r²SCAN gives monoclinic lutetium oxysulfate in C2/c an electron effective mass for density of states calculations of 1.2 mₑ, an effective density of states in the conduction band at room temperature of 3.4e+19 per cm³, a gap to the next-higher conduction band of 0.07 eV, a m_h of 2.4 mₑ, a hole DOS mass m_dh of 13 mₑ and an effective density of states for holes at room temperature of 1.2e+21 per cm³.
r²SCAN predicts that Ra2NpPuO6 in Fm-3m has an electron effective mass for density of states calculations of 6.0 mₑ, an effective density of states in the conduction band at room temperature of 3.7e+20 per cm³, an energy of the next same-spin conduction band above the lowest conduction band of 0.38 eV, a m_h of 14 mₑ, a hole DOS mass m_dh of 9.0 mₑ and an effective density of states for holes at room temperature of 6.7e+20 per cm³.